When interstitial Cu in amorphous TeO2 (mean over sites) is calculated with HSE06 (remark: this method failed its lab check; a learned potential made the glass), the (2+/1+) defect level above the top of the valence band is 1.64 eV, the (2+/1+) defect level below the bottom of the conduction band is 2.29 eV, the (1+/0) defect level above the top of the valence band is 2.89 eV, the (1+/0) defect level below the bottom of the conduction band is 1.04 eV, the (0/1-) defect level above the top of the valence band is 1.97 eV and the (0/1-) defect level below the bottom of the conduction band is 1.95 eV. When a V$_\text{P}$ center in CuPt-ordered InAs$_{0.5}$P$_{0.5}$ is calculated with r2SCAN+rVV10 with HSE06 band edges, the (1+/0) defect level above the top of the valence band is 0.54 eV, the (1+/0) defect level below the bottom of the conduction band is 0.29 eV, the (0/1-) defect level above the top of the valence band is 0.63 eV and the (0/1-) defect level below the bottom of the conduction band is 0.20 eV. When a H$_\text{i}$ center in barium tetragermanate-type BaO$_9$Si$_4$ [P321, trigonal] is calculated with HSE06, the (1+/1-) defect level above the top of the valence band is 4.22 eV and the (1+/1-) defect level below the bottom of the conduction band is 2.23 eV. We ran HSE06 on a N$_\text{O}$ center in ilmenite-type O$_3$SnTi [R$\bar{3}$, rhombohedral] and found that its (0/1-) defect level above the top of the valence band is 0.01 eV and its (0/1-) defect level below the bottom of the conduction band is 1.88 eV.